Calculations on orthorhombic W3Ta in Immm (-1% biaxial strain in the (001) plane) with r2SCAN+SOC yield a V/N of 16.2 Å³/atom.
With r2SCAN+rVV10, we obtain for triclinic Hg3As4O12Br2 in P-1 a magnetization M of 0.00 Bohr magnetons per atom.